First-principles data

formula & space group & method & result \\
\hline
IrNiCuGa3 & P4mm & DFT-PBEsol & volume of the conventional unit cell 77.68 Å³; number of atoms in the cell 6 \\
Sr3WN4 & C2/c & r2SCAN+rVV10 & unit cell volume 1798 Å³; number of formula units Z 12 \\
HfCl4 & P2/c & PBE+D3(BJ) & unit cell volume (10 atoms) 276.8 Å³ \\
Sc3ZrFe & Pnma & DFT-r2SCAN & cell volume 419.4 Å³; number of formula units Z 4 \\